Simulation summary

With TASK, we obtain for carbon dioxide phase III (pressure: 4 GPa) a calculated bandgap of 8.35 eV.
With r²SCAN, we obtain for Ti5Ta2Nb2 [#2] a product of resistivity and electron mean free path along the least favourable axis of 17.2 ×10⁻¹⁶ Ω m².
With r²SCAN+U, we obtain for a randomly substituted solid solution of LuFe0.5V0.5O3 [#62] an alloy formation energy relative to the end members of 2.6 meV per atom, a regular-solution coefficient of the mixing energy of 0.053 eV per shared site, a net spin magnetization of 0.00 μB/atom, a theoretical density of 8.38 g/cc and a volume in excess of the Vegard's law prediction of 0.0 %.
With PET-OMAD-S (machine-learned potential), we obtain for Li3AlP2 [#72] a lowest zone-center optical phonon frequency (negative if imaginary) of 48.23 cm^-1.
Calculations on Sc6Si2Te3Se [C2/m] with HSE yield a calculated bandgap of 0.00 eV.
Calculations on NpNi2Si2 [#139] with r²SCAN yield a net spin moment of 0.00 μB/atom.
Calculations on a Mo-on-Sb substitution (MoSb) in tetradymite-type Sb2SeTe2 (1 out of 14) with mBEEF yield a net spin magnetisation per cell of 3.002 μB and a largest local magnetic moment (spin contribution) of 2.376 μB.
Calculations on Im-3m Mo(110) on P42/nmc ZrO2(001), fit 3 with r²SCAN+rVV10 (remark: this method failed a lab check: work of separation) yield a work of separation of 2.24 J/m2.
Calculations on Ag4Sn [#87] with r²SCAN+rVV10 yield an elastic shear modulus of 26 GPa and a Young's modulus (Y) of 71 GPa.
With r²SCAN+U, we obtain for Ba3Fe3O8 [#38] an average Bader charge of Ba of 1.58 e, an average Bader charge of Fe of 1.80 e and an average Bader charge of O of -1.27 e.
Calculations on Pb3S2Se [C2/c] (-1.6% biaxial strain in the (001) plane) with PET-OMat-S (machine-learned potential) yield an elastic strain energy of 2.810 meV per atom and an average in-plane normal stress (+ tensile, − compressive) of -1.018 GPa.
Calculations on SnTe3 [P4/mmm] with r²SCAN yield a unit cell dimension a of 4.477 Å, a cell length c of 6.456 Å, a theoretical density of 6.436 g/cc and an average nearest-neighbor distance ⟨dNN⟩ of 3.166 Å.
Calculations on HfAuIn [#139] with r²SCAN yield a N(EF) including spin-orbit coupling of 0.24 per eV per atom.
With r²SCAN, we obtain for a Li interstitial defect (Li_i) in a-GeO2 (site-to-site average) (remark: the same calculation in HSE06 failed its lab check; a learned potential made the glass) a (0/+) charge transition level above the VBM of 3.91 eV.
Calculations on AgPt [#123] (SL with (m, n) = (3, 3)) with r²SCAN yield a density of states within about 0.4 eV of the Fermi energy of 0.776 states/eV per atom, a polarization-averaged intraband plasma energy of 5.962 eV, a ħω_p,ab of 6.612 eV, a c-axis unscreened plasma energy of 4.382 eV, a ρ × λ (directional average) of 8.495 10⁻¹⁶ Ω m² and a (ρλ)_ab of 6.862 10⁻¹⁶ Ω m².
Calculations on the (110) CuMg2InSe4 surface [#8] with r²SCAN+rVV10 yield a surface formation energy of 0.60 J/m2.
With r²SCAN, we obtain for Ca2BiSbO6 [#146] (600 K) a percentage ratio of third-order to harmonic forces under classical thermal sampling of 24, a 100 × τ_4ph⁻¹/τ_total⁻¹ for heat-carrying modes of 10 and a tunnelling contribution as a percentage of thermal conductivity of 27.
Calculations on Nb5Hf [#12] (-1.5% [100] uniaxial strain, lateral dimensions fixed) with r²SCAN yield a lowest zone-center optical phonon frequency (negative if imaginary) of 91.58 cm^-1.
With r²SCAN+SOC, we obtain for Cu2TiS3 [#12] (remark: The undoped crystal's own electrons and holes change the coefficient by 10 μV/K or more up to 10¹⁹ per cm³ at 600 K and up to 10²⁰ at 900 K, and the second set's often at heavier doping and lower temperature too. Those values hang on the gap, and on giving electrons and holes the same relaxation time. r2SCAN usually makes a gap too narrow) an intrinsic Seebeck coefficient at 900 K with DOS scattering of -104 uV/K.
Calculations on cubic Nb (110)/orthorhombic SnS (100) with r²SCAN+rVV10 with HSE06 band edges (remark: this method failed a lab check: a barrier's change between two metals on one substrate) yield a Schottky barrier to the conduction band of 0.712 eV and a Schottky barrier to the valence band of 0.517 eV.
With r²SCAN, we obtain for NdMnSbO [P4/nmm] an electric field gradient Vzz at Mn of 1.26 ×10²¹ V/m², an electric field gradient asymmetry η at the manganese nucleus of 0.00, a magnitude of e²qQ/h at the Mn site of 10.0 MHz, a highest zero-field quadrupole resonance frequency of the Mn nuclei of 3.01 MHz, an electric field gradient Vzz at Sb of -3.57 ×10²¹ V/m² and an electric field gradient asymmetry η at the antimony nucleus of 0.00.
Calculations on La2Bi7O14 [#1] with r²SCAN yield an intralayer electron effective mass of 3.4 m_e, an electron effective mass for density of states calculations of 6.3 m_e, a Nc at room temperature of 4e+20 cm⁻³, a CB1–CB2 separation within the CBM spin channel of 2.31 eV, a hole effective mass mh* of 5.0 m_e and a mh* (∥ layers) of 3.5 m_e.
Calculations on Sr2Zn3Al5 [Ibam] with r²SCAN yield an electric field gradient Vzz at Sr of 2.33 ×10²¹ V/m², an electric field gradient asymmetry η at the strontium nucleus of 0.07, a magnitude of e²qQ/h at the Sr site of 17.2 MHz and a highest zero-field quadrupole resonance frequency of the Sr nuclei of 2.87 MHz.
With r²SCAN+rVV10, we obtain for Li3Ba2CdBi4 [P-4m2] a Fermi-level density of states of 0.081 per eV per atom.